Calculated properties

Within GGA-PBEsol, ZnTa3Ga (Cmmm) is found to have a conventional cell volume (20 atoms) of 322.0 Å³ and a volume per atom of 16.10 Å³. Ge1 O4 Sn1 (#14) was studied in vdW-DF-cx, where its unit cell volume equals 123.1 Å³ and its number of formula units Z equals 2. Within r²SCAN, MgZn5O6 (P-3m1) is found to have a volume of the unit cell of 115.8 Å³ and a number of formula units Z of 1. Within TM, Al4 In2 P3 Sb3 (#156) is found to have a unit cell volume (12 atoms) of 311.8 Å³. AlB2-type molybdenum diboride was studied in SevenNet-0 (machine-learned potential), where its unit cell volume (Z = 1) equals 26.68 Å³. Within GGA-PBEsol, Ba3 F18 Ge1 Sn2 (#155) is found to have a unit cell volume (hexagonal axes) of 1266 Å³ and a number of formula units Z of 3. Ga2 Ir2 Li5 (#164) was studied in r²SCAN, where its cell volume V (Z = 1) equals 124.0 Å³ and its volume per atom equals 13.78 Å³. Within PET-OMAD-S (machine-learned potential), Au1 Ti2 W1 (#40) is found to have a cell volume V (16 atoms) of 253.2 Å³. F6 Li1 Na1 Ti1 (#149) was studied in r²SCAN, where its unit cell volume (9 atoms) equals 102.4 Å³. HgS (P63mc) was studied in r²SCAN, where its unit cell volume (8 atoms) equals 210.5 Å³. CaPbSn2O6 (Pmm2) was studied in GGA-PBEsol, where its unit cell volume equals 135.1 Å³, its number of atoms in the cell equals 10 and its volume per atom equals 13.51 Å³. Within r²SCAN, Ca1 Ir1 Ru1 (#74) is found to have a volume of the unit cell of 214.4 Å³ and a number of atoms in the cell of 12. Within GGA-PBE, O4 Si1 Zr3 (#44) is found to have a volume of the conventional unit cell (Z = 2) of 208.5 Å³. Within CHGNet 0.3.0 (machine-learned potential), Ce1 Pt1 Si2 (#63) is found to have a cell volume V of 299.4 Å³ and a number of atoms in the cell of 16. Au1 Br1 Na2 (#225) was studied in GGA-PBEsol, where its cell volume V (Z = 4) equals 379.5 Å³. Ho5 Ir3 (#130) was studied in r²SCAN, where its conventional cell volume equals 731.5 Å³ and its number of atoms in the cell equals 32. FeTe (iron(II) telluride) (#38) was studied in r²SCAN, where its unit cell volume equals 172.6 Å³, its number of atoms in the cell equals 8 and its volume per atom equals 21.58 Å³. Within GGA-PBEsol, TiVGe2Si2 (C2) is found to have a unit cell volume of 167.6 Å³ and a number of atoms in the cell of 12. MgPdSn (P63mc) was studied in GGA-PBEsol, where its volume of the unit cell (Z = 2) equals 115.0 Å³ and its volume per atom equals 19.16 Å³. Within WC, ideal beta-cristobalite silicon dioxide is found to have a volume of the conventional unit cell of 408.8 Å³ and a number of atoms in the cell of 24. Within r2SCAN+rVV10, GaSe (gallium(II) selenide) (#12) is found to have a cell volume V (Z = 8) of 411.8 Å³. MnNi (P4/mmm) was studied in PET-OMATPES (a learned potential that was trained on r2SCAN), at its own relaxed structure and not DFT's (remark: in space group Pm-3m), where its cell volume (2 atoms) equals 24.80 Å³. BiPO4 (bismuth(III) phosphate) (#63) was studied in GGA-PBEsol, where its unit cell volume equals 321.2 Å³ and its number of atoms in the cell equals 24. dry ice (carbon dioxide) was studied in LDA, where its volume of the unit cell (12 atoms) equals 146.2 Å³.